Computed values

At the GFN1-xTB (tight binding) level, Al2Ga3In3N8 (Pm) shows a unit cell volume of 227.2 Å³, a number of atoms in the cell of 16 and a volume per atom of 14.20 Å³. According to PBEsol, PbGe (F-43m) has a volume of the conventional unit cell of 253.0 Å³, a number of formula units Z of 4 and a volume per atom of 31.62 Å³.